DFT results

When a (11-20)-oriented surface of PbCdSnS3 (P3m1, No. 156) (8.1 Å thick film) is calculated with PET-OMat-S (machine-learned potential), the specific surface energy is 0.1 J m-2.
We ran r2SCAN + SOC on Rb6(PF6)F6 (R-3, No. 148) and found that its anisotropy constant K is 0.029 MJ/m³ and its magnetocrystalline anisotropy energy is 0.013 meV per magnetic atom.
We ran DFT-r2SCAN on a (210)-oriented surface of Y3GaC (Pm-3m, No. 221) (a half-occupied layer of YGa termination above Y2C) and found that its vertical relaxation of surface yttrium (negative towards the centre of the slab) is -0.41 Å and its vertical relaxation of surface gallium (negative towards the centre of the slab) is -0.67 Å.
When the (101) surface of Mg2Sn5 (P4/mbm) (7.7 Å film) is calculated with r2SCAN+D3(BJ)-ATM, the work function is 3.9 eV.
When Mg2ZrO4 (C2/m, No. 12) (at 300 kelvin) is calculated with DFT-r2SCAN, the phonon frequency below which 50% of the heat is carried for a grain size of 100 nm is 112 cm^-1 and the phonon frequency below which 90% of the heat is carried for a grain size of 100 nm is 357 cm^-1.
We ran r2SCAN+U shifted to the HSE06 gap on BiMnO3 (C2/c) and found that its refractive index n for 589 nm light polarised at 23° to the c axis is 2.83, its index of refraction along b at a wavelength of 589 nm is 2.99 and its refractive index for 589 nm light polarised at an angle of 44° to the a-axis is 3.11.
When Sc(Mg) in Rb2Mg5As4 (Cmcm, No. 63) (Wyckoff position 8f (0, 0.36, 0.61)) is calculated with r2SCAN+rVV10 with HSE06 band edges (remark: further charges may be stable), the emission FWHM at 300 K for hole capture in charge state 0 is 0.29 eV.
When Ti2Nb3S2 (I4/mmm, No. 139) is calculated with DFT-r2SCAN, the bulk modulus B is 73 GPa.
We ran r2SCAN+U on chrysoberyl-type BeCr2O4 and found that its rms displacement u_rms of Be along [100] at T = 298 K is 0.071 Å, its b-axis RMS displacement of Be at 298 K is 0.071 Å, its Be c-axis RMS displacement at 298 K is 0.059 Å, its rms displacement u_rms of Cr along [100] at T = 298 K is 0.050 Å, its b-axis RMS displacement of Cr at 298 K is 0.051 Å and its Cr c-axis RMS displacement at 298 K is 0.051 Å.
We ran DFT-PBEsol on W3Ta (Pmm2, No. 25) and found that its bulk modulus B is 286 GPa.
We ran DFT-r2SCAN on Sr2LaV2O7 (I4/mmm) and found that its shear modulus G is 86 GPa and its elastic modulus (E) is 219 GPa.
We ran r2SCAN+rVV10 on Co2ZrSe3 (P21/m, No. 11) and found that its average volume per atom is 21 Å³ per atom.